Computed values

CaMg30HfO32 [P4/mmm, no. 123]
functional: r2SCAN meta-GGA
energy above the hull (EAH): 91 meV per atom
energy of cohesion: 5.24 eV/atom
N(E_F): 0.07 per eV per atom
γ_bare: 9.6 mJ/(mol K²)
density: 3.92 g/cm^3
ΔE_f with SOC: -2.889 eV/atom

Au12In5Si2 [C2/m, no. 12]
functional: r2SCAN meta-GGA
energy above the hull (EAH): 52 meV per atom
energy of cohesion: 3.39 eV/atom
N(E_F): 0.23 per eV per atom
γ_bare: 10.3 mJ/(mol K²)
density: 13.42 g/cm^3
ΔE_f with SOC: -0.109 eV/atom

DyMgSn [I4/mmm]
functional: r2SCAN meta-GGA
vibrational entropy S_vib at T = 50 K: 13.8 J/(mol K)
vibrational entropy S_vib at T = 100 K: 42.6 J/(mol K)
vibrational entropy S_vib at T = 200 K: 85.5 J/(mol K)
vibrational entropy S_vib at T = 298 K: 113.4 J/(mol K)
vibrational entropy S_vib at T = 600 K: 164.4 J/(mol K)
vibrational entropy S_vib at T = 1000 K: 202.5 J/(mol K)

crystalline Ag5Zn8
functional: r2SCAN meta-GGA
volumetric change from elements to compound: -0.829 %
heat of formation (ΔH_form): -44.6 kJ/mol
signed distance to the convex hull of competing phases (negative if stable): -14 kJ/mol

CaTaVIr2 [I-4m2, no. 119]
functional: r2SCAN meta-GGA
energy above the hull (EAH): 77 meV per atom
energy of cohesion: 6.31 eV/atom
N(E_F): 0.67 per eV per atom
γ_bare: 7.90 mJ/(mol K²)
density: 11.24 g/cm^3
ΔE_f with SOC: -0.528 eV/atom

Ce4Co2Sn5 [C2/m]
functional: r2SCAN meta-GGA
energy above the hull (EAH): 41 meV per atom
energy of cohesion: 4.37 eV/atom
N(E_F): 0.55 per eV per atom
γ_bare: 14.3 mJ/(mol K²)
density: 7.50 g/cm^3
ΔE_f with SOC: -0.586 eV/atom

Ni2ZrS4 [I41/a, no. 88]
functional: PET-MAD, harmonic, at constant volume, on a structure that the potential relaxed and DFT didn't
lattice specific heat C_v at 298 K (harmonic phonons, ML potential): 152.6 J/(mol K)

HfVRuNi [P4mm, no. 99]
functional: PBEsol+DMFT
γ_el: 11.356 mJ/(mol K²)

Ir5W28Zr67 glass
functional: r2SCAN meta-GGA
remark: a learned potential made the glass; some cells are partly ordered
vibrational entropy S_vib at 300 K: 4.75 k_B per atom
zero-point energy per atom: 24.4 meV per atom

Li2CuNi5 [I4/mmm, no. 139]
functional: PBEsol+DMFT
γ_el: 59.896 mJ/(mol K²)

KCr2Se4 [P2/m, no. 10]
functional: r2SCAN+rVV10
energy above the hull (EAH): 26 meV per atom
energy of cohesion: 3.69 eV/atom
N(E_F): 0.33 per eV per atom
γ_bare: 5.39 mJ/(mol K²)
density: 4.34 g/cm^3

Mg2FeIrO6 [R3, no. 146]
functional: r2SCAN+U
vibrational entropy S_vib at T = 50 K: 6 J/(mol K)
vibrational entropy S_vib at T = 100 K: 29 J/(mol K)
vibrational entropy S_vib at T = 200 K: 98 J/(mol K)
vibrational entropy S_vib at T = 298 K: 165 J/(mol K)
vibrational entropy S_vib at T = 600 K: 314 J/(mol K)
vibrational entropy S_vib at T = 1000 K: 435 J/(mol K)